DFT results

At the r2SCAN level, La2Os2Ge2C in C2/m shows a field gradient Vzz (La) of 5.16 ×10²¹ V/m², a field gradient's asymmetry (La) of 0.13, a quadrupole coupling size (La) of 25.7 MHz, a highest NQR line (La) of 5.50 MHz, a field gradient Vzz (Ge) of 9.82 ×10²¹ V/m² and a field gradient's asymmetry (Ge) of 0.40.
At the r2SCAN+rVV10 level, AgAuIn₂S₄ in I-42m shows a field gradient Vzz (S) of -7.10 ×10²¹ V/m², a field gradient's asymmetry (S) of 0.49, a quadrupole coupling size (S) of 11.9 MHz and a highest NQR line (S) of 6.19 MHz.
At the r2SCAN level, Sr₂Au₇Ga in P-4m2 shows a field gradient Vzz (Sr) of 4.10 ×10²¹ V/m², a field gradient's asymmetry (Sr) of 0.27, a quadrupole coupling size (Sr) of 30.2 MHz, a highest NQR line (Sr) of 5.01 MHz, a field gradient Vzz (Ga) of -3.32 ×10²¹ V/m² and a field gradient's asymmetry (Ga) of 0.00.
According to r2SCAN, Cu₂Au₅Zn₅ in C2/m has a field gradient Vzz (Cu) of -1.55 ×10²¹ V/m², a field gradient's asymmetry (Cu) of 0.73, a quadrupole coupling size (Cu) of 8.25 MHz and a highest NQR line (Cu) of 4.48 MHz.